DFT results

rhombohedral As1 Co4 P3 S3 Se1 (R3, no. 146) | DFT-PBEsol | elastic constant C33 296.8 GPa | elastic constant C44 143.5 GPa | highest zone-centre vibration of the computed cell 437.1 cm⁻¹ | energy of mixing from Co4P4SeS3 and Co4As4SeS3 in the R3 structure 18.96 meV/atom | Poisson's ratio (Hill average) 0.197 | longitudinal speed of sound in a polycrystal 7.496 km/s
hexagonal TaSi2(0001)/cubic GeTe(111) interface | r2SCAN+rVV10 | shortest distance across 2.38 Å | interface dipole -0.06 eV